Bi2Pd9Zr [P4/mmm] by r2SCAN → average interband contribution to Im(ε) in the 800–2500 nm range 38